Calculated properties

SiSn (Imm2), at 2 GPa by revTPSS => calculated VBM–CBM gap 0.00 eV
rhombohedral Mg$_3$WO$_6$ (R3) by HSE06 hybrid DFT => calculated VBM–CBM gap 4.85 eV